SrTe2Tl2 (space group P-3m1) by rev-vdW-DF2 → net moment per formula unit 0.00 μB
Ba2BiO6Pu (space group C2/m) by r²SCAN → net moment per formula unit 0.00 μB
FrSrSb (space group Pnma) by r²SCAN+rVV10 → net moment per formula unit 0.00 μB
Ge4S6Sn (space group F-43m) by r²SCAN → net moment per formula unit 0.00 μB
BiGa2O8Ru (space group Cmmm) by r²SCAN → net moment per formula unit 0.00 μB
Eu2SeTe (space group P4/mmm) by PW91 (remark: another spin order may be lower) → net moment per formula unit 13.95 μB
CaGaBr3 (space group R-3) by vdW-DF3-opt2 → net moment per formula unit 0.00 μB
lithium chromium titanate (space group P4122) by r²SCAN+U → net moment per formula unit 0.00 μB
BaIn4Te7 (space group Pmn21) by HSE → net moment per formula unit 0.00 μB
ScIn2CrO6 (space group R3) by AM05 (remark: other calculations of this phase find no net moment) → net moment per formula unit 3.0 μB
CrVO4-type O4PV (space group Cmcm) by r²SCAN → net moment per formula unit 0.00 μB
B2IrTi2 (space group P4/mbm) by r²SCAN → net moment per formula unit 0.00 μB